Simulation summary

Within r2SCAN+rVV10, RbCmS$_4$ (P4/nbm) is found to have an electron density-of-states effective mass of 3.0 m_e, an electron effective density of states (Nc) at room temperature of 1.3e+20 cm^-3, an energy separation to the next conduction band of the same spin of 0.20 eV, a m$_h$* of 0.66 m_e, a density-of-states mass m$_d$* for holes of 1.4 m_e and an effective valence band density of states (300 K) of 4.3e+19 cm^-3.

Within r2SCAN with HSE06 band edges, Gd on Zn's site in MgZn3S4 (I-42m) (site 4d at 0 0.5 0.25) is found to have a 0–0 transition energy for hole capture starting from charge state 0 of 3.45 eV, a relaxation energy for hole capture in charge state 0 of 0.57 eV, an average phonon energy for hole capture in charge state 0 of 27 meV, a lower bound on the Huang–Rhys factor S for hole capture in charge state 0 of 21.3, a ΔE$_b$ (classical, nonradiative hole capture, q = 0) of 3.59 eV and a photoluminescence peak energy for radiative recombination of a valence-band hole with the defect in charge state 0 of 2.87 eV.

Within r2SCAN, CoRh$_2$ intermetallic (P$\bar{3}$m1) is found to have a real part of the dielectric function at 633 nm of -26 and an imaginary part of the relative permittivity at 633 nm of 27.

Within r2SCAN with HSE06 band edges, a substitutional niobium impurity at the tungsten site (Nb$_\text{W}$) in yttrium tungsten oxide (Y$_6$WO$_{12}$) (R$\bar{3}$) is found to have a PL FWHM (300 K, electron capture, initial charge 0) of 0.67 eV.